DFT results

According to r2SCAN meta-GGA, Sc6AgAuIn4 in I4/mmm has a unit-cell volume (Z = 2) of 515.3 Å³ and a volume per atom of 21.47 Å³. According to MACE-MPA-0 (machine-learned potential), Fe2AlB2 in Cmmm has a unit-cell volume of 86.48 Å³, a number of atoms in the cell of 10 and a volume per atom of 8.648 Å³. According to r2SCAN meta-GGA, SrAg2Ga in P63/mmc has a unit-cell volume (8 atoms) of 194.5 Å³. According to PET-OMat-S+D3(BJ) (machine-learned potential), copper indium disulfide in R3m has a unit-cell volume (hexagonal axes, Z = 3) of 249.7 Å³. At the r²SCAN+rVV10 level, Rb2PuZrTe4 in P2/m shows a unit-cell volume of 284.6 Å³ and a number of formula units Z of 1. At the r2SCAN meta-GGA level, La2NiCu in P21/m shows a unit-cell volume of 192.4 Å³ and a number of formula units Z of 2. At the optB88-vdW level, lanthanum oxysulphate in C2/c shows a unit-cell volume (36 atoms) of 496.8 Å³. According to r2SCAN meta-GGA, LaAcO3 in P3m1 has a unit-cell volume of 87.00 Å³ and a number of atoms in the cell of 5. According to HSE06 hybrid DFT, MnRuRhGa in R3m has a unit-cell volume (hexagonal axes) of 163.4 Å³, a number of formula units Z of 3 and a volume per atom of 13.62 Å³. At the HSE12 level, ErCoCu in Imma (remark: doubtful: it relaxed to a cell whose proportions differ from the given one's by over 8%) shows a unit-cell volume of 208.1 Å³ and a number of atoms in the cell of 12. At the GGA-PBEsol level, ordered SnTe0.5S0.5 in P4/mmm shows a unit-cell volume of 110.8 Å³ and a number of atoms in the cell of 4. At the r2SCAN meta-GGA level, Li2CaHfSe4 in P2/m shows a unit-cell volume of 176.1 Å³ and a number of atoms in the cell of 8.